Computed values

- Te4 Ti3 (space group C2/m, No. 12): PET-OMat-S (machine-learned potential) conventional cell volume (14 atoms) 342.2 Å³, volume per atom 24.44 Å³
- Al4 Cu1 Ga1 W2 (space group P2221, No. 17): r2SCAN conventional cell volume 230.9 Å³, number of formula units Z 2, volume per atom 14.43 Å³
- Hg3ZnCdSeTe4 (space group Cm): PBE conventional cell volume 677.4 Å³, number of formula units Z 2, volume per atom 33.87 Å³
- Cr1 Ga1 (space group I41/amd, No. 141): SevenNet-l3i5 (machine-learned potential) (remark: not the ground state) conventional cell volume 219.3 Å³, number of formula units Z 8
- Nb1 Si6 Ta1 W1 (space group P2, No. 3): PBE conventional cell volume 128.9 Å³, number of formula units Z 1
- Ni1 Pd1 Zn2 (space group Pmmm, No. 47): r2SCAN conventional cell volume (Z = 1) 51.06 Å³, volume per atom 12.77 Å³
- Co1 Fe1 Ni1 (space group P3m1, No. 156): PBEsol conventional cell volume (3 atoms) 31.88 Å³
- TiNb2Rh3 (space group P4/mmm): r2SCAN+rVV10 conventional cell volume 91.24 Å³, number of formula units Z 1
- Rh2IrO6 (space group C2/m): r2SCAN conventional cell volume 197.3 Å³, number of formula units Z 2
- Ca3 Ni8 Sn1 (space group R3m, No. 160): r2SCAN conventional cell volume (hexagonal axes, Z = 3) 525.2 Å³
- Cu3Co4AuO8 (space group P-6m2): r2SCAN+U conventional cell volume (16 atoms) 162.2 Å³
- La3BiSe2 (space group P-3m1): r2SCAN+rVV10 conventional cell volume 184.3 Å³, number of formula units Z 1
- Gd1 Pd1 (space group Cmcm, No. 63): LDA conventional cell volume (8 atoms) 170.2 Å³, volume per atom 21.27 Å³
- As1 Ge1 Sb1 Zn1 (space group I212121, No. 24): r2SCANh conventional cell volume 403.3 Å³, number of formula units Z 4
- SiGeO4 (space group I41md): r2SCAN conventional cell volume 205.5 Å³, number of formula units Z 4
- Cu4 Li1 Y1 (space group F-43m, No. 216): MACE-MPA-0 (machine-learned potential) conventional cell volume 374.3 Å³, number of atoms in the cell 24
- Ba3 Bi1 O4 Sn1 (space group C2/m, No. 12): r2SCAN conventional cell volume (Z = 4) 761.4 Å³, volume per atom 21.15 Å³
- Nb3 O24 P6 Ta1 (space group R3, No. 146): r2SCAN conventional cell volume (hexagonal axes, 102 atoms) 1469 Å³
- Ce2CuRuSi2 (space group P-4m2): r2SCAN (remark: doubtful: the cell isn't fully relaxed) conventional cell volume (Z = 1) 118.7 Å³
- ordered Ga0.5Al0.5Sb (space group P3m1, No. 156): revPBE conventional cell volume 122.8 Å³, number of atoms in the cell 4, volume per atom 30.71 Å³
- C1 Ta1 Ti1 W1 (space group P-6m2, No. 187): r2SCAN conventional cell volume (Z = 2) 112.8 Å³
- Y4Cu4O4Se3S (space group I4mm): PBEsol conventional cell volume (32 atoms) 497.5 Å³
- Cd1 Se5 (space group Pmn21, No. 31): PBE+D4 conventional cell volume 382.3 Å³, number of formula units Z 2
- Ba2 N8 Th1 Zr4 (space group R-3m, No. 166): r2SCAN conventional cell volume (hexagonal axes) 681.3 Å³, number of atoms in the cell 45